formula, symmetry, functional, result
tetragonal Ga4AlSb4As, I-4m2, MS0, unit cell volume (20 atoms) 555.7 Å³
orthorhombic Ti3PtP2, Imm2, r²SCAN+rVV10, unit cell volume (Z = 6) 518.4 Å³; volume per atom 14.40 Å³
tetragonal CaB4O7, P4_12_12, hybrid DFT (HSE06), unit cell volume (48 atoms) 386.9 Å³
monoclinic Li2VCoS4, C2/m, SevenNet-0 (machine-learned potential), unit cell volume (Z = 2) 238.9 Å³
tetragonal CS2, P4_2/mnm, DFT (LDA), unit cell volume 138.1 Å³; number of formula units Z 2
tetragonal Ti5WRu4, P4/mmm, DFT (PBEsol), unit cell volume 144.2 Å³; number of formula units Z 1
tetragonal Cd2SiGeAs4, I-4, DFT (r2SCAN), unit cell volume 393.6 Å³; number of atoms in the cell 16
cubic CoRhAl, F-43m, DFT (r2SCAN), unit cell volume (Z = 4) 189.2 Å³
tetragonal CuAu2TaSe4, P-42m, DFT (r2SCAN), unit cell volume (Z = 1) 208.9 Å³
InGa3S2Se4, Cm, DFT (r2SCAN), unit cell volume 583.6 Å³; number of atoms in the cell 20; volume per atom 29.18 Å³
orthorhombic Nb3CN2, Amm2, PET-OMat-S (machine-learned potential), unit cell volume 143.2 Å³; number of atoms in the cell 12; volume per atom 11.93 Å³
Cd2Zn2Se3Te, C2, hybrid DFT (HSE06), unit cell volume (16 atoms) 437.3 Å³